Calculations on Ba$_4$Nb$_2$TcO$_{12}$ (space group R3m) with r2SCAN yield a volume of the unit cell (hexagonal axes) of 810.5 Å³ and a number of formula units Z of 3.
Calculations on BiF₆KRb₂ (space group R3) with LDA yield a volume of the unit cell (hexagonal axes) of 594.9 Å³ and a number of formula units Z of 3.
With r2SCAN+SOC, we obtain for NbMo5PtAg (space group Pmm2) a volume of the unit cell (Z = 1) of 127.4 Å³ and a volume per atom of 15.93 Å³.
With PBEsol, we obtain for CuIn$_4$MnSe$_8$ (space group R3m) a volume of the unit cell (hexagonal axes, Z = 3) of 1009 Å³.